DFT results

At the r²SCAN level, orthorhombic La-Pd-Au compound La4Pd3Au [No. 25] shows an elastic stiffness constant C44 of 25.9 GPa, an elastic stiffness constant C55 of 11.8 GPa and an elastic stiffness constant C66 of 21.1 GPa.
At the r²SCAN level, the neutral O self-interstitial (O_i) in orthorhombic cobalt chromium iron oxide (CoCrFeO4) [No. 74] (28-atom supercell, referenced to the pure elements) (remark: not the ground state) shows a defect formation enthalpy ΔHf of 2.20 eV.
At the vdW-DF2 level, ZrNbS3Te [P3m1] shows a density of states N(E) averaged over approximately EF ± 0.2 eV of 0.679 states/eV per atom.
At the HSE level, a Sm-for-Cd substitution (SmCd) in monoclinic CdCu2SiSe2S2 [No. 5] (remark: 4f levels left out) shows an ε(+/0) − Ev of 1.84 eV and a donor ionization energy (+/0) of 0.02 eV.
At the r²SCAN level, orthorhombic La-Sc-Zn compound La2ScZn [No. 44] shows a g(EF) of 1.05 per eV per atom.
At the r²SCAN level, orthorhombic Ti-Rh-Pd compound Ti6RhPd [No. 65] shows a max. atomic-sphere spin moment ms of 1.17 μ_B.
According to r2SCAN with HSE06 band edges, a PtSi/AlGaSb2(110) stack (remark: this method failed a lab check: a barrier's change between two contacts on one III–V crystal; this method failed a lab check: a barrier's change between two nitrides or other such compounds on Si or Ge) has an n-type barrier height of 0.429 eV and a p-type barrier height of 0.419 eV.
At the r²SCAN level, trigonal Zr-Ni-Cu-In compound Zr2Ni3CuIn2 [No. 156] shows a Zr 4d partial density of states at the Fermi level per eV per Zr atom of 0.72, a Ni 3d partial density of states at the Fermi level per eV per Ni atom of 0.46, a Cu 3d partial density of states at the Fermi level per eV per Cu atom of 0.11, an In 5s partial density of states at the Fermi level per eV per In atom of 0.015 and an In 5p partial density of states at the Fermi level per eV per In atom of 0.42.
At the r2SCAN+rVV10 level, orthorhombic francium copper neptunium telluride (FrCuNpTe3) [No. 63] shows a mean atomic volume of 35.4 Å³ per atom.
According to PBEsol+DMFT, tetragonal Ru-Cu-Al compound Ru4CuAl3 [No. 123] has a largest paramagnetic-state d-shell local moment at long times of 0.197 μ_B, a highest instantaneous on-site magnetic moment of the d electrons of 1.455 μ_B and a quasiparticle mass enhancement of 1.248.
At the r²SCAN level, monoclinic K2ZnN4H8 [No. 14] shows an average Bader volume per K atom of 20.2 Å³, an average Bader volume per Zn atom of 12.4 Å³, an average Bader volume per N atom of 17.9 Å³ and an average Bader volume per H atom of 4.7 Å³.
At the r²SCAN level, the (10-10) face of hexagonal calcium gold aluminum silicide (Ca3AuAl3Si2) [No. 189] (terminated by Ca over Si) shows a Ca surface-atom displacement along the outward normal, referenced to the slab center of 0.03 angstrom.
At the mTASK level, monoclinic C2H6Mg [No. 14] shows a conduction-band effective mass of 0.48 m_e.
According to HSE, monoclinic Y2TeSeF2 [No. 12] (under biaxial strain of +0.5% in the (010) plane) has a calculated VBM–CBM gap of 1.57 eV.
According to r²SCAN, the (001) face of orthorhombic hafnium gallium nitride (Hf4GaN2) [No. 63] has a surface formation energy of 2.13 J m-2.
At the r²SCAN level, hexagonal Cr-Ga compound CrGa2 [No. 191] shows a lowest zone-centre optic mode frequency (negative when imaginary) of 38.64 1/cm.